r²SCAN+rVV10 gives the hexagonal V2AlC(0001)/HfO2(011) (Pbca) interface (remark: this method failed a lab check: work of separation) a work of separation (WoS) of 2.27 J/m².

DFT (r2SCAN) predicts that orthorhombic NaClO4 [Cmcm] has an average Na Bader charge of 0.92 e, an average Cl Bader charge of 3.38 e and an average O Bader charge of -1.08 e.